formula & symmetry & case & functional & remark & result & measured \\
\hline
orthorhombic YZrRh & Pnma, orthorhombic & - & r2SCAN meta-GGA & - & color coordinate L* 73; CIELAB red-green coordinate a* 6; color parameter b* -2; C* (CIELAB color) 6 & - \\
Y3ScO6 & R-3 & Zr on Sc's site, site 3b at 0 0 0.5, in the growth that favours it most & r²SCAN with HSE06 band edges & - & energy of defect formation with the Fermi level at the gap centre -1.40 eV & - \\
cubic LaIn3 & Pm-3m, cubic & - & r²SCAN0 & - & ΘD 242 K & Debye temperature 170 K (AuCu3 type, calorimetric, specific heat) \\
orthorhombic ordered Cd0.75Zn0.25O & Pmn2_1, orthorhombic & (0 0 1) surface & r²SCAN+rVV10 & - & surface energy γ 0.97 J/m² & - \\
rhombohedral La4Y3MgTe8 & R-3m, rhombohedral & - & r²SCAN+rVV10 & - & ε2^inter(3 eV) 2.4; ε2^inter(5 eV) 9.9 & - \\
tetragonal ZrVO4 & I4_1md, tetragonal & - & r²SCAN+U & - & saturation magnetization 0.17 T & - \\
TaNbCo4 & Pmma & 2 + 2 superlattice & r2SCAN meta-GGA & - & calculated energy gap 0.00 eV & - \\
rhombohedral PdPt4Zn2 & R-3m, rhombohedral & - & r2SCAN meta-GGA & - & calculated energy gap 0.00 eV & - \\
a-O-Al-Hf (25 at.% Al and 12.5 at.% Hf, balance O) & - & Si_O, site-averaged & r2SCAN meta-GGA & the same calculation in HSE06 failed its lab check; a learned potential made the glass & transition level ε(+/2+) measured from the VBM 3.30 eV; transition level ε(0/+) measured from the VBM 2.93 eV; transition level ε(-/0) measured from the VBM 3.68 eV; transition level ε(2-/-) measured from the VBM 3.53 eV; transition level ε(0/2+) measured from the VBM 3.11 eV; transition level ε(2-/0) measured from the VBM 3.61 eV & - \\
hexagonal LiY27B53 & P-6m2, hexagonal & - & r2SCAN meta-GGA & - & magnetization M 0.00 μ_B/atom & - \\
monoclinic C10H8O8Zn & C2/c, monoclinic & - & r²SCAN+rVV10 & - & compression modulus 23 GPa & - \\
cubic LiSr2OsO6 & Fm-3m, cubic & - & r2SCAN meta-GGA & - & N(EF) including spin-orbit coupling 0.33 per eV per atom & - \\
Mg15Co & P-6m2 & - & r2SCAN meta-GGA & - & slope of ln(magnetic moment) vs. ln(volume) 0.30; bulk modulus −V(∂P/∂V) 41.5 GPa & - \\
orthorhombic RbAg3Sc2Te5 & Cmcm, orthorhombic & - & HSE06 hybrid DFT & - & calculated energy gap 1.38 eV & - \\
NbVIr2 & P4/mmm & - & r2SCAN meta-GGA & - & max. atomic-sphere spin moment ms 1.36 μ_B & - \\
monoclinic CoTaTe2 & P2_1/c, monoclinic & (1 0 0) surface & RPBE & - & Ead of H using RPBE 0.36 eV & - \\